Crystal & Symmetry & System & Theory & Sommerfeld constant [mJ/(mol K²)] \\
\hline
Mn₄IrPdNi₂ & Cmmm, No. 65 & at 10 GPa & PBEsol+DMFT & 86.40 \\